Calculated properties

a Pb0.5Ba0.5ZrO3/LaScO3 heterostructure, pseudomorphic on Pb0.5Ba0.5ZrO3(001) was studied in a dielectric-dependent hybrid with spin–orbit coupling, where its valence band discontinuity ΔEv (positive if higher in Pb0.5Ba0.5ZrO3) equals 0.363 eV, its calculated energy gap of Pb0.5Ba0.5ZrO3 equals 4.388 eV and its calculated energy gap of LaScO3 equals 5.953 eV. a β-Al0.75In0.5Ga0.75O3/β-Al0.25In0.5Ga1.25O3 heterostructure, pseudomorphic on β-Al0.75In0.5Ga0.75O3(010) was studied in a dielectric-dependent hybrid with spin–orbit coupling (remark: this method failed a lab check: barrier for holes), where its valence band discontinuity ΔEv (positive if higher in β-Al0.75In0.5Ga0.75O3) equals -0.110 eV. Within a dielectric-dependent hybrid with spin–orbit coupling, a β-Ga1.25Al0.75O3/β-Ga1.75In0.25O3 heterostructure, pseudomorphic on β-Ga2O3(010) (remark: this method failed a lab check: barrier for holes) is found to have a valence band discontinuity ΔEv (positive if higher in β-Ga1.25Al0.75O3) of 0.074 eV. a NaNbO3/SrTiO3 heterostructure, pseudomorphic on SrTiO3(001) was studied in a dielectric-dependent hybrid with spin–orbit coupling, where its valence band discontinuity ΔEv (positive if higher in NaNbO3) equals -0.346 eV, its calculated energy gap of NaNbO3 equals 3.481 eV and its calculated energy gap of SrTiO3 equals 3.447 eV. Within a dielectric-dependent hybrid with spin–orbit coupling, a Na0.5K0.5TaO3/Ba0.5Ca0.5Zr0.25Ti0.75O3 heterostructure, pseudomorphic on Na0.5K0.5TaO3(001) is found to have a valence band discontinuity ΔEv (positive if higher in Na0.5K0.5TaO3) of -0.222 eV, a calculated energy gap of Na0.5K0.5TaO3 of 3.946 eV and a calculated energy gap of Ba0.5Ca0.5Zr0.25Ti0.75O3 of 3.625 eV. NaSbO3/NaTa0.5Nb0.5O3 on NaTa0.5Nb0.5O3(001) was studied in a dielectric-dependent hybrid with spin–orbit coupling, where its valence band discontinuity ΔEv (positive if higher in NaSbO3) equals -0.528 eV, its calculated energy gap of NaSbO3 equals 3.488 eV and its calculated energy gap of NaTa0.5Nb0.5O3 equals 3.959 eV. Within HSE06 with spin–orbit coupling, an Al0.3125Ga0.6875As0.25Sb0.75/Ga0.25Al0.75Sb heterostructure, pseudomorphic on InP0.625Sb0.375(001) is found to have a valence band discontinuity ΔEv (positive if higher in Al0.3125Ga0.6875As0.25Sb0.75) of 0.163 eV, a calculated energy gap of Al0.3125Ga0.6875As0.25Sb0.75 of 0.694 eV and a calculated energy gap of Ga0.25Al0.75Sb of 1.378 eV. Within HSE06 with spin–orbit coupling, an Al0.5625In0.4375P/Ga0.3125Al0.6875As heterostructure, pseudomorphic on GaAs(001) is found to have a valence band discontinuity ΔEv (positive if higher in Al0.5625In0.4375P) of -0.442 eV, a calculated energy gap of Al0.5625In0.4375P of 2.177 eV and a calculated energy gap of Ga0.3125Al0.6875As of 1.954 eV. Within a dielectric-dependent hybrid with spin–orbit coupling, a SrTi0.75Zr0.25O3/Sr0.5Ca0.5Hf0.25Ti0.75O3 heterostructure, pseudomorphic on CaZrO3(001) is found to have a valence band discontinuity ΔEv (positive if higher in SrTi0.75Zr0.25O3) of 0.0539 eV, a calculated energy gap of SrTi0.75Zr0.25O3 of 3.67 eV and a calculated energy gap of Sr0.5Ca0.5Hf0.25Ti0.75O3 of 3.84 eV. Within HSE06 with spin–orbit coupling, Al0.1875Ga0.8125N/In0.1875Ga0.8125N on Al0.1875Ga0.8125N(0001) (remark: this method failed a lab check: barrier for holes) is found to have a valence band discontinuity ΔEv (positive if higher in Al0.1875Ga0.8125N) of -0.445 eV. a BaSnO3/LaLu0.5Sc0.5O3 heterostructure, pseudomorphic on LaLu0.5Sc0.5O3(001) was studied in a dielectric-dependent hybrid with spin–orbit coupling, where its valence band discontinuity ΔEv (positive if higher in BaSnO3) equals -0.728 eV, its calculated energy gap of BaSnO3 equals 3.098 eV and its calculated energy gap of LaLu0.5Sc0.5O3 equals 6.315 eV. a ZnSe0.625S0.375/Al0.875Ga0.125P0.6875Sb0.3125 heterostructure, pseudomorphic on Ge(110) was studied in HSE06 with spin–orbit coupling, where its valence band discontinuity ΔEv (positive if higher in ZnSe0.625S0.375) equals -1.091 eV, its calculated energy gap of ZnSe0.625S0.375 equals 2.409 eV and its calculated energy gap of Al0.875Ga0.125P0.6875Sb0.3125 equals 1.432 eV.